Calculations on monoclinic C10H10Cl4I2N2O2U (C2/m, No. 12) with r2SCAN+rVV10 yield an electron density-of-states effective mass of 29 m_e, a conduction-band effective DOS at 300 K of 4e+21 cm^-3, an energy difference between the first and second conduction bands of 0.13 eV, an effective mass of a hole (m*h) of 2.6 m_e, an effective hole mass for density of states calculations of 3.6 m_e and an effective density of states for holes at T = 300 K of 1.7e+20 cm^-3. With r²SCAN, we obtain for trigonal barium metatitanate (P-3m1, No. 164) an electron density-of-states effective mass of 0.97 m_e, a conduction-band effective DOS at 300 K of 2.4e+19 cm^-3, an energy difference between the first and second conduction bands of 0.08 eV, an effective mass of a hole (m*h) of 4.5 m_e, an effective hole mass for density of states calculations of 5.6 m_e and an effective density of states for holes at T = 300 K of 3.4e+20 cm^-3. With r²SCAN, we obtain for KLiWO4·H2O (Pbca) an electron density-of-states effective mass of 9.5 m_e, a conduction-band effective DOS at 300 K of 7.3e+20 cm^-3, an energy difference between the first and second conduction bands of 0.00 eV, an effective mass of a hole (m*h) of 12 m_e, an effective hole mass for density of states calculations of 10 m_e and an effective density of states for holes at T = 300 K of 8.2e+20 cm^-3. With r2SCAN+U, we obtain for V2P3O10 (P21/m) an electron density-of-states effective mass of 11 m_e, a conduction-band effective DOS at 300 K of 9.4e+20 cm^-3, an energy separation to the next conduction band of the same spin of 1.88 eV, an effective mass of a hole (m*h) of 6.6 m_e, an effective hole mass for density of states calculations of 7.1 m_e and an effective density of states for holes at T = 300 K of 4.7e+20 cm^-3. Calculations on Ag2Mo2O7 (P-1) with r²SCAN yield an electron density-of-states effective mass of 6.2 m_e, a conduction-band effective DOS at 300 K of 3.9e+20 cm^-3, an energy difference between the first and second conduction bands of 0.12 eV, an effective mass of a hole (m*h) of 3.4 m_e, an effective hole mass for density of states calculations of 6.8 m_e and an effective density of states for holes at T = 300 K of 4.5e+20 cm^-3. Calculations on monoclinic C8H8K2O8Zn (C2/c, No. 15) with r2SCAN+rVV10 yield an electron density-of-states effective mass of 8.9 m_e, a conduction-band effective DOS at 300 K of 6.6e+20 cm^-3, an energy difference between the first and second conduction bands of 0.00 eV, an effective mass of a hole (m*h) of 15 m_e, an effective hole mass for density of states calculations of 11 m_e and an effective density of states for holes at T = 300 K of 9.5e+20 cm^-3. Calculations on orthorhombic Cs2Ni3S4 (Fmmm, No. 69) with r²SCAN yield an electron density-of-states effective mass of 3.9 m_e, a conduction-band effective DOS at 300 K of 1.9e+20 cm^-3, an energy difference between the first and second conduction bands of 0.17 eV, an effective mass of a hole (m*h) of 3.0 m_e, an effective hole mass for density of states calculations of 6.9 m_e and an effective density of states for holes at T = 300 K of 4.6e+20 cm^-3. With r²SCAN, we obtain for monoclinic Na3Li2AgCl6 (C2/m, No. 12) an electron density-of-states effective mass of 0.46 m_e, a conduction-band effective DOS at 300 K of 7.8e+18 cm^-3, an energy difference between the first and second conduction bands of 1.92 eV, an effective mass of a hole (m*h) of 4.8 m_e, an effective hole mass for density of states calculations of 6.3 m_e and an effective density of states for holes at T = 300 K of 3.9e+20 cm^-3. With r2SCAN+rVV10, we obtain for NaAgGa2Cl8 (P-3) an electron density-of-states effective mass of 0.44 m_e, a conduction-band effective DOS at 300 K of 7.3e+18 cm^-3, an energy difference between the first and second conduction bands of 1.05 eV, an effective mass of a hole (m*h) of 6.4 m_e, an effective hole mass for density of states calculations of 11 m_e and an effective density of states for holes at T = 300 K of 8.9e+20 cm^-3. Calculations on orthorhombic La2BiF11 (Ibam, No. 72) with r²SCAN yield an electron density-of-states effective mass of 1.2 m_e, a conduction-band effective DOS at 300 K of 3.3e+19 cm^-3, an energy difference between the first and second conduction bands of 0.10 eV, an effective mass of a hole (m*h) of 13 m_e, an effective hole mass for density of states calculations of 22 m_e and an effective density of states for holes at T = 300 K of 2.5e+21 cm^-3. Calculations on Sr2ScAlS5 (Cmc21) with r²SCAN yield an electron density-of-states effective mass of 0.83 m_e, a conduction-band effective DOS at 300 K of 1.9e+19 cm^-3, an energy difference between the first and second conduction bands of 0.35 eV, an effective mass of a hole (m*h) of 1.6 m_e, an effective hole mass for density of states calculations of 1.9 m_e and an effective density of states for holes at T = 300 K of 6.7e+19 cm^-3. With r2SCAN+rVV10, we obtain for monoclinic AgBIF4 (C2/m, No. 12) an electron density-of-states effective mass of 3.6 m_e, a conduction-band effective DOS at 300 K of 1.7e+20 cm^-3, an energy difference between the first and second conduction bands of 3.99 eV, an effective mass of a hole (m*h) of 1.1 m_e, an effective hole mass for density of states calculations of 3.6 m_e and an effective density of states for holes at T = 300 K of 1.7e+20 cm^-3. Calculations on monoclinic Cs2Ca3Cl8 (C2/m, No. 12) with r2SCAN+rVV10 yield an electron density-of-states effective mass of 0.52 m_e, a conduction-band effective DOS at 300 K of 9.4e+18 cm^-3, an energy difference between the first and second conduction bands of 0.56 eV, an effective mass of a hole (m*h) of 8.3 m_e, an effective hole mass for density of states calculations of 9.6 m_e and an effective density of states for holes at T = 300 K of 7.5e+20 cm^-3. With r²SCAN, we obtain for Cs3CmSb2O6 (P-3m1) an electron density-of-states effective mass of 3.4 m_e, a conduction-band effective DOS at 300 K of 1.6e+20 cm^-3, an energy separation to the next conduction band of the same spin of 0.00 eV, an effective mass of a hole (m*h) of 1.6 m_e, an effective hole mass for density of states calculations of 1.6 m_e and an effective density of states for holes at T = 300 K of 5.1e+19 cm^-3. With r2SCAN+U, we obtain for monoclinic ferrous molybdate (P21/c, No. 14) an electron density-of-states effective mass of 12 m_e, a conduction-band effective DOS at 300 K of 1e+21 cm^-3, an energy separation to the next conduction band of the same spin of 0.00 eV, an effective mass of a hole (m*h) of 28 m_e, an effective hole mass for density of states calculations of 14 m_e and an effective density of states for holes at T = 300 K of 1.3e+21 cm^-3. With r²SCAN, we obtain for LiCu2F4 (P21/m) an electron density-of-states effective mass of 16 m_e, a conduction-band effective DOS at 300 K of 1.7e+21 cm^-3, an energy separation to the next conduction band of the same spin of 1.15 eV, an effective mass of a hole (m*h) of 26 m_e, an effective hole mass for density of states calculations of 26 m_e and an effective density of states for holes at T = 300 K of 3.3e+21 cm^-3. With r2SCAN+rVV10, we obtain for orthorhombic (NO2)BiF6 (Cmmm, No. 65) an electron density-of-states effective mass of 0.95 m_e, a conduction-band effective DOS at 300 K of 2.3e+19 cm^-3, an energy difference between the first and second conduction bands of 0.70 eV, an effective mass of a hole (m*h) of 6.1 m_e, an effective hole mass for density of states calculations of 9.6 m_e and an effective density of states for holes at T = 300 K of 7.5e+20 cm^-3. With r2SCAN+U, we obtain for triclinic SrCa7Mn6Al2O20 (P1, No. 1) an electron density-of-states effective mass of 0.57 m_e, a conduction-band effective DOS at 300 K of 1.1e+19 cm^-3, an energy separation to the next conduction band of the same spin of 0.64 eV, a ΔE from CBM to opposite-spin CBM of 0.68 eV, an effective mass of a hole (m*h) of 2.4 m_e and an effective hole mass for density of states calculations of 2.3 m_e. With r2SCAN+rVV10, we obtain for monoclinic Rb3PrSm2Te6 (C2/m, No. 12) an electron density-of-states effective mass of 1.3 m_e, a conduction-band effective DOS at 300 K of 3.8e+19 cm^-3, an energy difference between the first and second conduction bands of 0.21 eV, an effective mass of a hole (m*h) of 0.54 m_e, an effective hole mass for density of states calculations of 1.1 m_e and an effective density of states for holes at T = 300 K of 2.7e+19 cm^-3. Calculations on monoclinic Cd2Ti3O8 (C2/m, No. 12) with r²SCAN yield an electron density-of-states effective mass of 2.3 m_e, a conduction-band effective DOS at 300 K of 8.7e+19 cm^-3, an energy difference between the first and second conduction bands of 0.47 eV, an effective mass of a hole (m*h) of 2.1 m_e, an effective hole mass for density of states calculations of 5.2 m_e and an effective density of states for holes at T = 300 K of 2.9e+20 cm^-3. With r²SCAN, we obtain for tetragonal Cs2RbHg2F7 (I4/mmm, No. 139) an electron density-of-states effective mass of 0.54 m_e, a conduction-band effective DOS at 300 K of 9.9e+18 cm^-3, an energy difference between the first and second conduction bands of 1.23 eV, an effective mass of a hole (m*h) of 1.7 m_e, an effective hole mass for density of states calculations of 7.3 m_e and an effective density of states for holes at T = 300 K of 5e+20 cm^-3. With r2SCAN+U, we obtain for monoclinic Ce2Ta2O7Cl2 (C2/m, No. 12) an electron density-of-states effective mass of 5.6 m_e, a conduction-band effective DOS at 300 K of 3.3e+20 cm^-3, an energy separation to the next conduction band of the same spin of 0.36 eV, an effective hole mass for density of states calculations of 22 m_e, an effective density of states for holes at T = 300 K of 2.7e+21 cm^-3 and a valence-band separation Ev1 − Ev2 within the VBM spin channel of 0.01 eV. Calculations on Ag2Ga2GeO6 (C2/m) with r²SCAN yield an electron density-of-states effective mass of 0.41 m_e, a conduction-band effective DOS at 300 K of 6.7e+18 cm^-3, an energy difference between the first and second conduction bands of 4.05 eV, an effective mass of a hole (m*h) of 2.0 m_e, an effective hole mass for density of states calculations of 3.5 m_e and an effective density of states for holes at T = 300 K of 1.6e+20 cm^-3. Calculations on orthorhombic CsTbZnSe3 (Cmcm, No. 63) with r2SCAN+rVV10 yield an electron density-of-states effective mass of 0.88 m_e, a conduction-band effective DOS at 300 K of 2.1e+19 cm^-3, an energy difference between the first and second conduction bands of 0.24 eV, an effective mass of a hole (m*h) of 0.67 m_e, an effective hole mass for density of states calculations of 1.2 m_e and an effective density of states for holes at T = 300 K of 3.2e+19 cm^-3. Calculations on In3SnBr5 (P212121) with r2SCAN+rVV10 yield an electron density-of-states effective mass of 1.7 m_e, a conduction-band effective DOS at 300 K of 5.6e+19 cm^-3, an energy difference between the first and second conduction bands of 0.00 eV, an effective mass of a hole (m*h) of 1.3 m_e, an effective hole mass for density of states calculations of 2.3 m_e and an effective density of states for holes at T = 300 K of 8.5e+19 cm^-3. Calculations on La3NSe3 (Pnma) with r2SCAN+rVV10 yield an electron density-of-states effective mass of 0.60 m_e, a conduction-band effective DOS at 300 K of 1.2e+19 cm^-3, an energy difference between the first and second conduction bands of 0.33 eV, an effective mass of a hole (m*h) of 1.2 m_e, an effective hole mass for density of states calculations of 1.1 m_e and an effective density of states for holes at T = 300 K of 2.9e+19 cm^-3. Calculations on CsInP (C2/m) with r2SCAN+rVV10 yield an electron density-of-states effective mass of 1.0 m_e, a conduction-band effective DOS at 300 K of 2.6e+19 cm^-3, an energy difference between the first and second conduction bands of 0.70 eV, an effective mass of a hole (m*h) of 0.98 m_e, an effective hole mass for density of states calculations of 2.0 m_e and an effective density of states for holes at T = 300 K of 7.2e+19 cm^-3. With r2SCAN+rVV10, we obtain for triclinic C18H36F6N4NiO6S4 (P-1, No. 2) an electron density-of-states effective mass of 13 m_e, a conduction-band effective DOS at 300 K of 1.2e+21 cm^-3, an energy difference between the first and second conduction bands of 2.44 eV, an effective hole mass for density of states calculations of 17 m_e, an effective density of states for holes at T = 300 K of 1.8e+21 cm^-3 and an energy separation ΔE to the next valence band of 0.23 eV. Calculations on monoclinic K2Tc3Se6 (C2/c, No. 15) with r²SCAN yield an electron density-of-states effective mass of 24 m_e, a conduction-band effective DOS at 300 K of 2.9e+21 cm^-3, an energy difference between the first and second conduction bands of 0.00 eV, an effective mass of a hole (m*h) of 1.9 m_e, an effective hole mass for density of states calculations of 3.4 m_e and an effective density of states for holes at T = 300 K of 1.6e+20 cm^-3. Calculations on rhombohedral CaTiN2 (R-3m, No. 166) with r²SCAN yield an electron density-of-states effective mass of 0.99 m_e, a conduction-band effective DOS at 300 K of 2.5e+19 cm^-3, an energy difference between the first and second conduction bands of 2.47 eV, an effective mass of a hole (m*h) of 0.41 m_e, an effective hole mass for density of states calculations of 0.71 m_e and an effective density of states for holes at T = 300 K of 1.5e+19 cm^-3. With r²SCAN, we obtain for monoclinic Sr2Hg(BO3)2 (C2/m, No. 12) an electron density-of-states effective mass of 0.59 m_e, a conduction-band effective DOS at 300 K of 1.1e+19 cm^-3, an energy difference between the first and second conduction bands of 2.95 eV, an effective mass of a hole (m*h) of 1.4 m_e, an effective hole mass for density of states calculations of 2.7 m_e and an effective density of states for holes at T = 300 K of 1.1e+20 cm^-3. With r²SCAN, we obtain for K3Li(SeO4)2 (P-3m1) an electron density-of-states effective mass of 0.63 m_e, a conduction-band effective DOS at 300 K of 1.2e+19 cm^-3, an energy difference between the first and second conduction bands of 0.83 eV, an effective mass of a hole (m*h) of 5.8 m_e, an effective hole mass for density of states calculations of 19 m_e and an effective density of states for holes at T = 300 K of 2.1e+21 cm^-3.